Within SG4, tetragonal InO (I4/mmm) is found to have a volume of the conventional unit cell (8 atoms) of 145.7 Å³. Within PBEsol, tetragonal LiInS2 (P-4m2) is found to have a cell volume (4 atoms) of 88.83 Å³. WMo3S3Te5 (Pm) was studied in rev-vdW-DF2, where its volume of the conventional unit cell equals 275.7 Å³ and its number of formula units Z equals 1. trigonal La2MoO6 (P-3c1) was studied in r2SCAN, where its cell volume V (18 atoms) equals 224.1 Å³. Within r2SCAN, orthorhombic MgHg4SeTe4 (Imm2) is found to have a unit cell volume of 673.8 Å³ and a number of formula units Z of 2. triclinic CsRbAgAuSSe (P1) was studied in r2SCAN, where its cell volume V (Z = 1) equals 224.0 Å³. Within r2SCAN, orthorhombic CaCuO2 (Cmcm) is found to have a cell volume V of 199.3 Å³ and a number of formula units Z of 4. NaMgCuF6 (P312) was studied in SevenNet-l3i5 (machine-learned potential), where its volume of the conventional unit cell (9 atoms) equals 115.1 Å³. Within r2SCAN, orthorhombic Gd2Pd4PtHg (Cmmm) is found to have a unit cell volume (16 atoms) of 291.4 Å³. monoclinic K2MgSiS4 (C2) was studied in HSEsol, where its cell volume V equals 424.5 Å³ and its number of formula units Z equals 2. Within WC, rutile VO2 (P42/mnm) is found to have a cell volume V of 58.04 Å³ and a number of atoms in the cell of 6. Within PBEsol, monoclinic ordered Hf2.5Zr0.5C (C2/m) is found to have a cell volume of 286.3 Å³ and a number of atoms in the cell of 16. Cd2Cu (I4/mmm) was studied in r2SCAN, where its volume of the unit cell (Z = 2) equals 104.8 Å³. Within PBEsol, rhombohedral Ta2W3 (R-3m) is found to have a conventional cell volume (hexagonal axes) of 244.2 Å³, a number of atoms in the cell of 15 and a volume per atom of 16.28 Å³. triclinic FeWO4 (P-1) was studied in r²SCAN+U, where its cell volume V (Z = 2) equals 135.4 Å³ and its volume per atom equals 11.28 Å³. Within PBEsol, rhombohedral CdZnSeTe (R3m) is found to have a unit cell volume (hexagonal axes) of 336.7 Å³, a number of formula units Z of 3 and a volume per atom of 28.06 Å³. Within vdW-DF2, half-Heusler TiPtSn (F-43m) is found to have a unit cell volume of 260.8 Å³ and a number of atoms in the cell of 12. Within PET-OMat-S (machine-learned potential), orthorhombic ZnSeO3 (Pbca) is found to have a unit cell volume of 573.6 Å³ and a number of formula units Z of 8. Within r²SCAN+rVV10, monoclinic Cs2Hf3Se6 (C2/m) is found to have a unit cell volume (Z = 2) of 640.9 Å³ and a volume per atom of 29.13 Å³. PbFCl-type ZrOS was studied in r²SCAN+rVV10, where its unit cell volume equals 82.08 Å³, its number of atoms in the cell equals 6 and its volume per atom equals 13.68 Å³. Within HSEsol, tetragonal Zn7AlSn8As16 (I-4) is found to have a unit cell volume (64 atoms) of 1599 Å³. Within MACE-MPA-0 (machine-learned potential), Ba2NdIn (Fm-3m) is found to have a cell volume of 638.6 Å³ and a number of formula units Z of 4. Within r²SCAN+D3(BJ), monoclinic AlSI (P21/m) is found to have a conventional cell volume of 181.7 Å³ and a number of formula units Z of 2. hexagonal Zr4NiGaN2 (P-6m2) was studied in r2SCAN, where its volume of the conventional unit cell equals 123.8 Å³ and its number of formula units Z equals 1. monoclinic Hf3N4 (C2/m) was studied in SOGGA11, where its unit cell volume (Z = 2) equals 184.5 Å³ and its volume per atom equals 13.18 Å³. Within r2SCAN, tetragonal Zr4CN (I41md) is found to have a unit-cell volume (Z = 4) of 399.8 Å³ and a volume per atom of 16.66 Å³. orthorhombic Ba2Ag4O3 (Cmcm) was studied in r2SCAN, where its conventional cell volume (Z = 4) equals 720.7 Å³ and its volume per atom equals 20.02 Å³. tetragonal WBi (P4/nmm) was studied in r²SCAN+rVV10, where its unit cell volume (8 atoms) equals 190.8 Å³. monoclinic Cs2N2F (C2/m) was studied in PBEsol, where its cell volume V equals 249.7 Å³ and its number of formula units Z equals 2. B4 ZnO was studied in HSE06, where its volume of the unit cell equals 47.77 Å³ and its number of formula units Z equals 2. In7As2Sb5 (R3m) was studied in PET-OMAD-S+D3(BJ) (machine-learned potential), where its unit-cell volume (hexagonal axes) equals 1328 Å³ and its number of atoms in the cell equals 42. Within PBEsol, orthorhombic MnFeCo2Pd4 (Pmm2) is found to have a unit-cell volume (Z = 1) of 104.9 Å³.